{"compound": "LaY3Sb2Se2", "space_group": "Pm, #6", "system": "-1.5% biaxial strain in the (100) plane", "method": "DFT (PBEsol)", "remark": "without LO-TO splitting", "maximum zone-center phonon frequency (no LO-TO splitting) [cm-1]": 198}
{"compound": "CoPt4", "space_group": "I4/m, #87", "method": "MACE-MPA-0 (machine-learned potential)", "remark": "without LO-TO splitting", "maximum zone-center phonon frequency (no LO-TO splitting) [cm-1]": 170}
{"compound": "CrIr5", "space_group": "Cmmm, #65", "method": "MACE-MPA-0 (machine-learned potential)", "remark": "without LO-TO splitting", "maximum zone-center phonon frequency (no LO-TO splitting) [cm-1]": 219}
{"compound": "Sr3PtO4", "space_group": "I4/mmm, #139", "method": "DFT (r2SCAN)", "remark": "without LO-TO splitting", "maximum zone-center phonon frequency (no LO-TO splitting) [cm-1]": 683}